First-principles data

formula  space group  system  functional  temperature coefficient of the phonon-limited resistivity at room temperature (r2SCAN, with any spin-orbit correction) [% per K]
Nb3Re4Al2  #139  spin-orbit: if heavy  Ziman's formula (on r²SCAN's electron-phonon coupling, with PBEsol's spin-orbit correction)  0.376
Zr4Mo3Re3Tc2  #166  -  Ziman's formula (on r²SCAN's electron-phonon coupling, with PBEsol's spin-orbit correction)  0.359